| Formula | Space group | Case | Method | Remark | Result |
|---|---|---|---|---|---|
| orthorhombic NiNbB2 | Pnma | - | r2SCAN with spin–orbit coupling | The undoped crystal's own electrons and holes change the coefficient by 10 μV/K or more up to 10²¹ per cm³ at 300 K, up to 10²¹ at 600 K and up to 10²¹ at 900 K, and the second set's often at heavier doping and lower temperature too. Those values, of which some even have their sign reversed, hang on the overlap, and on giving electrons and holes the same relaxation time. r2SCAN can close a real gap | intrinsic Seebeck coefficient along the c axis at 600 K 2 μV K⁻¹; intrinsic Seebeck coefficient along the c axis at 900 K 0 μV K⁻¹ |
| SbI3/BiOBr van der Waals heterostructure | - | - | r2SCAN+rVV10 with HSE06 band edges | this method failed a lab check: barrier for holes | valence band step from SbI3 to BiOBr -1.487 eV |
| monoclinic CrSc2Tl3Se6 | C2/m | - | r2SCAN+rVV10 | - | absolute local spin moment on Cr including SOC 2.94 Bohr magnetons |
| TiCrGe | I4/mmm | - | DFT-r2SCAN | - | average atomic basin volume of titanium from Bader analysis 11.3 Å^3; average atomic basin volume of chromium from Bader analysis 12.7 Å^3; average atomic basin volume of germanium from Bader analysis 21.7 Å^3 |
| triclinic SnHfFe2O6 | P1 | - | r2SCAN+U | - | bulk modulus 187 GPa |
| hexagonal InCoLa3 | P63/mmc | - | DFT-r2SCAN | - | 400–700 nm absorption cross section per volume of a sphere in water in the small-particle limit 15 μm²/μm³; 700–1350 nm absorption cross section per volume of a sphere in water in the small-particle limit 4.1 μm²/μm³ |
| corundum-structured Al2O3(11−20)/Pt(111) interface | - | - | r2SCAN+rVV10 with HSE06 band edges | - | Schottky barrier height for electrons 3.96 eV |
| monoclinic gallium(III) sulfide | Cc | S_i | r2SCAN with HSE06 band edges | - | number of singly occupied orbitals in the +2 charge state 0.00; number of singly occupied orbitals in the +1 charge state 1; number of singly occupied orbitals in the 0 charge state 0.00; number of singly occupied orbitals in the -2 charge state 0.00 |